Computed values

Crystal	Space group	System	Functional	Remark	Result	observed
IrO2	Pa-3	+1.5% biaxial strain in the (001) plane	r2SCAN meta-GGA	-	density 12.44 g/cm³; mean distance to the nearest neighbour 2.009 Å; shortest distance from Ir to its first shell of neighbours 2.009 Å; longest distance from Ir to its first shell of neighbours 2.023 Å; strain normal to the (001) plane -1.388 %	unstrained IrO2 (tetragonal, P42/mnm): density = 11.66 g/cm³
FeSr$_3$N$_3$	P6$_3$/m, #176	-	r2SCAN meta-GGA	-	density 4.52 g/cm³; energy above competing phases -37 meV/atom; cohesive energy 4.29 eV/atom; states at Fermi level 0.03 per eV per atom	-
CO$_2$	Ima2, #46	-	optB86b-vdW	-	density 1.92 g/cm³; energy above competing phases 271 meV/atom	CO2 (dry ice, Pa-3): density = 1.563 g/cm³
Bi7TiSi8O28	P1	-	r2SCAN meta-GGA	-	density 6.24 g/cm³; energy above competing phases 70 meV/atom; cohesive energy 5.47 eV/atom	-
melt-quenched amorphous Zr$_{24.7}$Nb$_{7.4}$O$_{67.9}$	-	-	r2SCAN+rVV10	a learned potential made the glass	density 5.281 g/cm³; Young's modulus 120.086 GPa; mean coordination of the cations 6.362; mean bond length 2.100 Å; formation energy -3.451 eV/atom	-
NaSrTiReO6	P4mm	-	r2SCAN meta-GGA	-	density 6.24 g/cm³; energy above competing phases 37 meV/atom; cohesive energy 5.84 eV/atom; states at Fermi level 0.23 per eV per atom	-
Zr$_2$CO	R$\bar{3}$m, #166	-	r2SCAN meta-GGA	-	density 6.90 g/cm³; energy above competing phases 27 meV/atom; cohesive energy 7.42 eV/atom; states at Fermi level 0.26 per eV per atom	-
Zn$_2$Rh$_4$VHf	P4/mmm, #123	-	r2SCAN meta-GGA	-	density 11.2 g/cm³	-
SrAuZn2Ge	I4mm	-	r2SCAN meta-GGA	-	density 7.914 g/cm³; mean distance to the nearest neighbour 2.725 Å; lattice constant a 4.304 Å; lattice constant c 11.06 Å; mean distance from the Sr site to its 16 nearest neighbours 3.408 Å	-
Mg$_3$B$_2$O$_2$	P$\bar{3}$m1, #164	-	rev-vdW-DF2	-	density 3.14 g/cm³; energy above competing phases 21 meV/atom; states at Fermi level 0.10 per eV per atom	-
Ba$_4$Ti$_2$O$_9$	Pmma, #51	-	r2SCAN+rVV10	-	density 5.81 g/cm³; energy above competing phases 30 meV/atom; cohesive energy 6.09 eV/atom	-
C$_{16}$H$_{10}$CoN$_{12}$	C2/m, #12	-	r2SCAN+rVV10	-	density 1.64 g/cm³	-
Ni$_2$MoMnTi$_4$	P4/mmm, #123	-	r2SCAN meta-GGA	-	density 6.878 g/cm³; mean distance to the nearest neighbour 2.616 Å; lattice constant a 4.324 Å; lattice constant c 5.937 Å; mean distance from the Mn site to its 8 nearest neighbours 2.610 Å	-
In$_2$Ge$_2$O$_7$	Fd$\bar{3}$m, #227	-	r2SCAN meta-GGA	-	density 7.00 g/cm³; energy above competing phases -8 meV/atom; cohesive energy 4.79 eV/atom	-
MnCaO$_2$	P4/mmm, #123	-	r2SCAN meta-GGA	not the ground state	density 4.344 g/cm³; mean distance to the nearest neighbour 2.085 Å; lattice constant a 3.878 Å; lattice constant c 3.229 Å; mean distance from the Mn site to its 4 nearest neighbours 1.939 Å	-
IrOsSiP$_7$	P2$_1$, #4	-	r2SCAN meta-GGA	-	density 6.57 g/cm³; energy above competing phases 40 meV/atom; cohesive energy 4.88 eV/atom	-
Nb$_{36}$ZnSr$_5$O$_{96}$	C2, #5	-	r2SCAN meta-GGA	-	density 5.02 g/cm³; energy above competing phases 26 meV/atom; cohesive energy 6.66 eV/atom	-
Y2Mn3Si	R-3m	-	r2SCAN meta-GGA	-	density 5.37 g/cm³; energy above competing phases 107 meV/atom; cohesive energy 4.06 eV/atom; states at Fermi level 0.61 per eV per atom	-
Ir$_3$ScB$_2$	P6/mmm, #191	-	r2SCAN meta-GGA	-	density 13.85 g/cm³; energy above competing phases 57 meV/atom; cohesive energy 6.98 eV/atom; states at Fermi level 0.15 per eV per atom	-
amorphous Si81La19 oxynitride with 16% N	-	-	a learned potential	-	density 3.243 g/cm³; number density 70.287 atoms/nm³; mean coordination of the cations 4.526	-
InAl11O17	P63/mmc	-	r2SCAN meta-GGA	-	density 3.67 g/cm³; energy above competing phases 38 meV/atom; cohesive energy 6.26 eV/atom	-
Os$_3$Ti$_4$CrSr$_6$K$_2$O$_{24}$	R$\bar{3}$m, #166	-	r2SCAN+U	-	density 6.24 g/cm³; energy above competing phases 8 meV/atom	-
Ca4NH5	P-3m1	-	r2SCAN+rVV10	-	density 2.04 g/cm³; energy above competing phases 126 meV/atom; cohesive energy 3.22 eV/atom	-
amorphous Zn51Ga25Al12In12 oxide	-	-	r2SCAN+rVV10	a learned potential made the glass	density 5.328 g/cm³; Young's modulus 100.032 GPa; mean coordination of the cations 4.461; mean bond length 1.966 Å; formation energy -1.924 eV/atom	-
ZnCa$_3$	Cmcm, #63	-	r2SCAN meta-GGA	-	density 2.25 g/cm³; energy above competing phases -1 meV/atom; cohesive energy 2.07 eV/atom; states at Fermi level 0.96 per eV per atom	density = 2.2 g/cm³ (Re3B type, X-ray density, X-ray diffraction)
amorphous Ga10Te90	-	-	r2SCAN+rVV10	a learned potential made the glass	density 5.647 g/cm³; Young's modulus 20.939 GPa; mean coordination 2.563; mean bond length 2.799 Å; formation energy 0.017 eV/atom	-
CuGdBaTe$_3$	Cmcm, #63	-	r2SCAN meta-GGA	-	density 6.42 g/cm³; energy above competing phases -33 meV/atom; cohesive energy 4.26 eV/atom	-
ZrO$_5$S	Pnma, #62	-	r2SCAN meta-GGA	-	density 2.99 g/cm³	-
amorphous 57.1SnO2-19In2O3-23.8WO3 (mol%)	-	-	r2SCAN+rVV10	a learned potential made the glass	density 6.711 g/cm³; Young's modulus 105.522 GPa; mean coordination of the cations 5.705; mean bond length 2.056 Å; formation energy -1.879 eV/atom	-
Cu10Al10Te3S17	Pm	-	SCAN	-	density 3.92 g/cm³	-
melt-quenched amorphous Nb$_{18.6}$Ti$_{5.7}$Ba$_{4.1}$Si$_{3.2}$O$_{68.4}$	-	-	r2SCAN+rVV10	a learned potential made the glass	density 4.312 g/cm³; Young's modulus 72.867 GPa; mean coordination of the cations 5.733; mean bond length 2.086 Å; formation energy -3.014 eV/atom	-
cubic perovskite PuBaO$_3$	-	-	r2SCAN meta-GGA	-	density 8.41 g/cm³	density = 8.52 g/cm³ (cubic)